Simulation summary

Q: What does r2SCAN+rVV10 shifted to the HSE06 gap give for orthorhombic K2AgAlAs2 [Ibam, #72]?
A: The n (E ∥ a, λ = 589 nm) is 3.33, the index of refraction for b-polarized light (589 nm) is 3.13 and the n (E ∥ c, λ = 589 nm) is 3.34.

Task: estimate the r2SCAN+rVV10 shifted to the HSE06 gap result for orthorhombic NaHgAuS2 [Pccm, #49].
Answer: n (E ∥ a, λ = 589 nm) 2.54, index of refraction for b-polarized light (589 nm) 2.81 and n (E ∥ c, λ = 589 nm) 2.71

Q: What does r2SCAN+rVV10 shifted to the HSE06 gap give for monoclinic K2Ge3Te5 [C2/m, #12]?
A: The refractive index at 589 nm at 12° to the c axis is 2.26, the refractive index for 589 nm light polarised at an angle of 43° to the a-axis is 3.18 and the index of refraction for b-polarized light (589 nm) is 3.43.

Task: estimate the r2SCAN shifted to the HSE06 gap result for NaTlPuF6 [P-31c].
Answer: refractive index for 589 nm light polarised normal to the c axis 1.53 and n (E ∥ c, λ = 589 nm) 1.51